First-principles data

Compound & Functional & Remark & Result \\
\hline
CuZn(110) on TaN-ended TaN(0001) (ε-TaN structure) & r2SCAN+rVV10 & - & work of interfacial separation per unit area 2.00 J/m2; work of adhesion Wad (at most 2γ_metal) 2.00 J/m2; equilibrium wetting angle θeq 76 °; interfacial separation 2.09 angstrom \\
Ag(001) on La2SiO5(−101) (X1 oxyorthosilicate structure) & r2SCAN+rVV10 & this method failed a lab check: a work of adhesion's change between two substrates & work of interfacial separation per unit area 0.75 J/m2; work of adhesion Wad (at most 2γ_metal) 0.75 J/m2; equilibrium wetting angle θeq 115 ° \\
P6/mmm YSi2(10-10) on I-43d Y2C3(100) & r2SCAN+rVV10 & - & interface separation energy 2.03 J/m2; shortest nearest-neighbor distance across the interface 2.43 angstrom; work function of YSi2 minus that of Y2C3 1.72 eV \\
film of orthorhombic V2B3(010) on rhombohedral NiS(11-20) & r2SCAN+rVV10 & - & interface separation energy 3.77 J/m2; shortest nearest-neighbor distance across the interface 2.12 angstrom; work function of V2B3 minus that of NiS -1.38 eV \\